{"formula": "SrV₂PdO₈", "sg": "P-3", "xc": "r2SCAN+D3(BJ)-ATM", "lowest ω_opt(Γ) (< 0 if imaginary) [cm⁻¹]": 64.42, "average ε∞": 5.421, "orientationally averaged refractive index in the long-wavelength limit": 2.328, "optical anisotropy Δn (ne − no)": -0.229}